Computed values

| Compound | Space group | Functional | Unit-cell volume [Å³] | Number of atoms in the cell |
|---|---|---|---|---|
| h-BN | P63/mmc | DFT (LDA) | 34.52 | 4 |